{"compound": "BaZr4Te8", "space_group": "R-3m, No. 166", "method": "r2SCAN+rVV10", "Re(ε) at 633 nm": 2.6, "optical dielectric constant (imaginary part, 633 nm)": 4.5}
{"compound": "WV3S4Te4", "space_group": "P-6m2, No. 187", "method": "r2SCAN+D3(BJ)", "calculated band gap [eV]": 0.00}
{"compound": "orthorhombic CaNb2O4(010)/hexagonal tungsten diselenide (0001) heterojunction", "method": "r2SCAN+rVV10 with HSE06 band edges", "valence band offset ΔEv (positive if lower in the substrate) [eV]": 1.18, "conduction band offset ΔEc (positive if lower in the substrate) [eV]": 1.86}
{"compound": "Ba2BiAt", "space_group": "R-3m, No. 166", "method": "r2SCAN shifted to the HSE06 gap + SOC", "long-wavelength refractive index": 2.72, "ε∞": 7.37, "refractive index at a wavelength of 589 nm": 2.82, "optical birefringence (λ → ∞)": 0.041, "double refraction for 589 nm light": 0.353, "threshold energy for direct absorption of 1 per micrometer [eV]": 1.19}
{"compound": "PtMo2Se2Te4", "space_group": "P-6m2, No. 187", "method": "r2SCAN+rVV10", "atomic volume [A^3/atom]": 25.4}
{"compound": "B20 PdAl", "method": "SevenNet-l3i5 (machine-learned potential)", "lowest Γ-point phonon frequency excluding acoustic modes (imaginary reported as negative) [1/cm]": 106.1}
{"compound": "CsH3P2O6", "space_group": "P-1, No. 2", "method": "r²SCAN", "number of electrons in occupied 5p states per Cs atom": 6.0, "normalized first moment of the occupied Cs 5p projected density of states about the VBM [eV]": -5.86, "number of electrons in occupied 1s states per H atom": 0.4, "normalized first moment of the occupied H 1s projected density of states about the VBM [eV]": -7.80, "number of electrons in occupied 3p states per P atom": 1.5, "normalized first moment of the occupied P 3p projected density of states about the VBM [eV]": -5.34}
{"compound": "ScCu5Al7", "space_group": "Imm2, No. 44", "method": "r²SCAN", "rigidity modulus [GPa]": 81.2, "elastic modulus [GPa]": 200, "transverse contraction ratio": 0.23, "density [g/cc]": 4.96, "bulk modulus [GPa]": 123, "universal elastic anisotropy index": 0.04}
{"compound": "C15H14N2O6", "space_group": "P-1, No. 2", "method": "r2SCAN+rVV10 shifted to the HSE06 gap", "threshold energy for direct absorption of 1 per micrometer [eV]": 3.14, "calculated excess of the optical onset over the energy gap [eV]": 0.12, "threshold energy for direct absorption of 10 per micrometer [eV]": 3.90, "direct absorption coefficient at 589 nm [per μm]": 0.00, "photovoltaic efficiency limit of a 0.5 μm film from direct optical transitions [%]": 2.3}
{"compound": "Rb3Cu3P2", "space_group": "R-3m, No. 166", "method": "r2SCAN+rVV10", "effective mass of electrons in the (001) plane [mₑ]": 0.43, "me* along c [mₑ]": 0.49}
{"compound": "4Ha-TaSe2", "system": "C replacing Se (C_Se) (site 1 of 4), substituted fraction x = 1/32", "method": "BEEF-vdW", "remark": "doubtful: the cells may differ in a second way, such as a distortion that only some of them made, so their differences needn't come from the stated change", "density of states within about 0.4 eV of the Fermi energy [states/eV per atom]": 0.581}
{"compound": "Li2W2O7", "space_group": "P-1", "method": "r²SCAN", "bulk-to-shear modulus ratio": 2.14, "longitudinal elastic wave velocity (vl) [km s⁻¹]": 4.14, "transverse sound velocity [km s⁻¹]": 2.22, "mean acoustic wave velocity [km s⁻¹]": 2.48, "Debye temperature θD [K]": 320, "minimum lattice thermal conductivity [W/mK]": 0.89}
{"compound": "CsDyBeTe3", "space_group": "Cmcm, No. 63", "system": "(010) face", "method": "r²SCAN", "remark": "4f levels left out", "surface ionisation energy [eV]": 2.45}
{"compound": "3C-Ag(100) grown on monoclinic gallium(III) selenide (010)", "method": "r2SCAN+rVV10", "minimum distance across the interface d_min [angstrom]": 2.53, "interface dipole [eV]": -0.519}
{"compound": "double perovskite Sr2MgOsO6", "method": "r²SCAN", "reflectivity (450 nm) [%]": 26, "reflectivity (550 nm) [%]": 19, "reflectivity (633 nm) [%]": 15, "reflectivity (650 nm) [%]": 15}
{"compound": "K2Na2CeO4", "space_group": "C2/m, No. 12", "method": "HSE06", "calculated band gap [eV]": 3.72}